{"compound": "TaLiO₂", "space_group": "P6₃/mmc", "method": "r2SCAN with HSE06 band edges", "n-type doping limit below the CBM [eV]": 1.34}